Within r2SCAN meta-GGA, cubic TbMg₃ (Fm3̄m) is found to have a cell volume V of 388.5 Å³ and a number of atoms in the cell of 16. cubic PtO (F4̄3m) was studied in r2SCAN meta-GGA, where its volume of the unit cell (Z = 4) equals 116.9 Å³. Within MACE-MPA-0+D3(BJ) (machine-learned potential), monoclinic Sn₂Zn₂GeO₈ (C2/m) is found to have a conventional cell volume (26 atoms) of 321.4 Å³. K2SnHfTeSe3 (Pm) was studied in DFT (PBEsol), where its conventional cell volume (8 atoms) equals 231.8 Å³.